Computed values

r2SCAN meta-GGA gives HfVSi (P4/nmm) a unit cell volume of 95.04 Å³, a number of formula units Z of 2 and a volume per atom of 15.84 Å³. r2SCAN+rVV10 predicts that Na₂Sn(OH)₆ (P-3, #147) has a conventional cell volume (15 atoms) of 137.0 Å³. r2SCAN+D3(BJ) gives SbBiTeSe₂ (Cm, #8) a cell volume of 606.1 Å³ and a number of formula units Z of 4. PET-MAD-S 1.6 (machine-learned potential) gives magnesite (MgCO₃) (R-3c, #167) a conventional cell volume (hexagonal axes) of 278.4 Å³ and a number of atoms in the cell of 30. r2SCAN meta-GGA gives RbCa₂Cl₅ (Immm, #71) a unit cell volume (Z = 2) of 434.8 Å³. r2SCAN meta-GGA predicts that SrYB₂O₆ (R-3, #148) has a unit cell volume (hexagonal axes) of 399.1 Å³ and a number of atoms in the cell of 30. r2SCAN meta-GGA gives Y2Pd6In (P-3m1) a unit cell volume of 168.8 Å³, a number of formula units Z of 1 and a volume per atom of 18.76 Å³. r2SCAN meta-GGA gives La₂Ni₃CuSn₄ (P-4m2, #115) a conventional cell volume of 205.4 Å³ and a number of atoms in the cell of 10. DFT (PBEsol) gives InAl5As6 (Pmm2) a unit-cell volume of 283.5 Å³, a number of formula units Z of 1 and a volume per atom of 23.63 Å³. DFT (PBEsol) gives HfZr₂N₃ (P-3m1, #164) a conventional cell volume (Z = 1) of 69.81 Å³. SevenNet-l3i5 (machine-learned potential) predicts that AgIn2 (P4/mmm) has a conventional cell volume of 73.33 Å³ and a number of atoms in the cell of 3. r2SCAN meta-GGA gives Ti5TaCo4 (P4/mmm) a cell volume of 141.9 Å³ and a number of atoms in the cell of 10. DFT (PBEsol) gives InGa₂Al₂P₅ (I-4m2, #119) a cell volume V of 424.8 Å³ and a number of formula units Z of 2. LAK gives V2C (Pbcn) a cell volume of 132.5 Å³ and a number of formula units Z of 4. vdW-DF-cx predicts that RhCu₂ (P-3m1, #164) has a cell volume of 37.14 Å³ and a number of formula units Z of 1. r2SCAN meta-GGA predicts that NaLuSe₂ (R-3m, #166) has a unit cell volume (hexagonal axes) of 294.3 Å³, a number of formula units Z of 3 and a volume per atom of 24.53 Å³.